Simulation summary

* antifluorite Li2Se (space group Fm-3m): PET-OMAD-S (machine-learned potential) isotropic aggregate V$_{P}$ 4.730 km/s, transverse wave speed c$_{T}$ in a polycrystalline solid 2.853 km/s, elastic-constant Debye temperature T$_{D}$ 361.5 K
* Cr$_{3}$Sn (space group Pm$\bar{3}$n, cubic): PET-OMAD-S (machine-learned potential) isotropic aggregate V$_{P}$ 6.338 km/s, transverse wave speed c$_{T}$ in a polycrystalline solid 3.405 km/s, elastic-constant Debye temperature T$_{D}$ 478.6 K
* rock-salt lithium bromide (space group Fm$\bar{3}$m, cubic), pressure: 10 GPa: PET-OMAD-S (machine-learned potential) isotropic aggregate V$_{P}$ 5.236 km/s, transverse wave speed c$_{T}$ in a polycrystalline solid 2.785 km/s, elastic-constant Debye temperature T$_{D}$ 367.8 K [observed: LiBr (Fm-3m) at ambient pressure: Debye temperature = 248 K (from elastic constants); LiBr (NaCl structure, Fm-3m) at ambient pressure: longitudinal speed of sound = 3.622 km/s (polycrystal, derived from elastic constants and density, VRH average); LiBr (rock salt, Fm-3m) at ambient pressure: transverse speed of sound = 2.059 km/s (300 K, Hill average of single-crystal elastic constants, ultrasonic pulse)]
* Ge$_{5}$C$_{3}$ (space group P$\bar{4}$3m, cubic): PBEsol isotropic aggregate V$_{P}$ 6.779 km/s, transverse wave speed c$_{T}$ in a polycrystalline solid 4.126 km/s, elastic-constant Debye temperature T$_{D}$ 559.1 K